crystal; space group; theory; wavelength of the dip in reflectivity [nm]; reflectance at the dip [%]
CsCl-type HfRu; -; r²SCAN; 430; 45
Sr₂MgPtO₆; Fm3̄m; r²SCAN; 540; 4
SrMgIn₂Al; I4̄m2; r²SCAN; 520; 57
Sc₆RhPd₅; Cmmm; r²SCAN; 420; 23
CoPd3Al6; P3m1; r²SCAN; 390; 37
VWFe₂; P4/mmm; r²SCAN; 530; 48
Hf₂AlB₆; P6/mmm; r²SCAN; 460; 42
MoNiRh; Imm2; r²SCAN; 580; 63
LuThPt2; Amm2; r²SCAN; 560; 38
Mg₂IrSi; P6₃/mmc; r²SCAN; 670; 47
ScNiRhAl; F4̄3m; r²SCAN; 600; 35
BaTl2Sb; P4mm; r²SCAN+rVV10; 670; 47
Pd4Zn2InSn; P4/mmm; r²SCAN; 500; 30
WO₂; P4₂/mnm; r²SCAN+U; 410; 9
SrZrAs2; R3m; r²SCAN+rVV10; 530; 28
BaPd₂AgIn₄; R3̄m; r²SCAN; 460; 42